DFT results

Task: estimate the PET-MAD-S 1.6 (machine-learned potential) result for LaRh$_3$Si$_2$ (#191).
Answer: volume of the conventional unit cell 99.92 Å³ and number of formula units Z 1

Task: estimate the r²SCAN+rVV10 result for K$_2$MgZrSe$_4$ (#10).
Answer: volume of the conventional unit cell 206.7 Å³, number of formula units Z 1 and volume per atom 25.84 Å³

Q: What does HSE give for In$_2$Ge$_2$S$_7$ (#227)?
A: The volume of the conventional unit cell is 1779 Å³ and the number of formula units Z is 8.

Task: estimate the PET-MAD-S 1.6 (machine-learned potential) result for CaLa2SnN (P4/mmm).
Answer: volume of the conventional unit cell 127.6 Å³, number of atoms in the cell 5 and volume per atom 25.51 Å³